## YRh on top of GaSb(110)
r²SCAN with HSE06 band edges results
remark: this method failed its lab check
electron Schottky barrier: 0.19 eV
hole Schottky barrier: 0.35 eV